DFT results

We ran PBEsol on CaAg$_4$P$_2$ [Cmmm] and found that its unit cell volume (14 atoms) is 247.7 Å³ and its volume per atom is 17.69 Å³. We ran HSE06+D3(BJ) on ZrSnSe$_2$Te$_2$ [P2/m] and found that its volume of the unit cell is 164.4 Å³ and its number of formula units Z is 1. We ran PBEsol on LaRuCrSi$_2$ [I$\bar{4}$m2] and found that its volume of the conventional unit cell (Z = 2) is 172.8 Å³. When NiPtSi$_4$ [P2$_1$2$_1$2] is calculated with r2SCAN, the conventional cell volume is 178.0 Å³ and the number of formula units Z is 2.